DFT results

formula, space group, case, functional, calculated band-gap bowing [eV]
(Ag₀.₃₆₆₅Cu₀.₆₃₃₅)₂ZnSnS₄, I4̄2m, substitutionally disordered alloy, DFT-HSE06, 0.45
Ba₃Bi₀.₅Sb₀.₅N, P6₃/mmc, substitutionally disordered alloy, DFT-HSE06, 0.01
PbTeS (S content 51.4%), Fm3̄m, substitutionally disordered alloy, DFT-HSE06, -0.15